Within r²SCAN, Mg2Co3Sn [R-3m] is found to have a plasma frequency of 4.16 eV, a root-mean-square Fermi velocity of 5.63 ×10⁵ m/s, a λ × ρ0 of 19.4 ×10⁻¹⁶ Ω m², a minimum unscreened plasma frequency of 4.15 eV, a maximum plasma frequency of 4.17 eV and a ρλ along the most favorable axis of 18.8 ×10⁻¹⁶ Ω m².
Within r²SCAN, Ta2CAs [R3m] is found to have a plasma frequency of 5.93 eV, a root-mean-square Fermi velocity of 6.66 ×10⁵ m/s, a λ × ρ0 of 10.2 ×10⁻¹⁶ Ω m², a minimum unscreened plasma frequency of 5.75 eV, a maximum plasma frequency of 6.26 eV and a ρλ along the most favorable axis of 9.31 ×10⁻¹⁶ Ω m².